We ran r²SCAN+D3(BJ)-ATM on MoO2 [Fm-3m] and found that its total spin moment is 2.00 μB per formula unit. When LaPt3Be2 [Cmmm] is calculated with r2SCAN, the total spin moment is 0.00 μB per formula unit. When InOBr [Pmmn] is calculated with r²SCAN+rVV10, the total spin moment is 0.00 μB per formula unit. When Y2MnFe [R3m] is calculated with r²SCAN+rVV10, the total spin moment is 0.54 μB per formula unit. When vacancy-ordered double perovskite Rb2ZrCl6 [Fm-3m] is calculated with r²SCAN+rVV10, the total spin moment is 0.00 μB per formula unit. We ran optB86b-vdW on InI [Cmcm] and found that its total spin moment is 0.00 μB per formula unit. We ran PBEsol on Mn4S3Se [Cm] (remark: not the ground state) and found that its total spin moment is 18.79 μB per formula unit. We ran HSE06 on Na6ZnO4 [P63mc] and found that its total spin moment is 0.00 μB per formula unit. When LiRhAl2 [Cmme] is calculated with r2SCAN, the total spin moment is 0.00 μB per formula unit. When Ba5SrAg2 [Immm] is calculated with r2SCAN, the total spin moment is 0.02 μB per formula unit. When NaBa4Bi3O12 [Im-3m] is calculated with r2SCAN, the total spin moment is 0.00 μB per formula unit. We ran r²SCAN+rVV10 on Na2Be(CO3)2 [P-1] and found that its total spin moment is 0.00 μB per formula unit.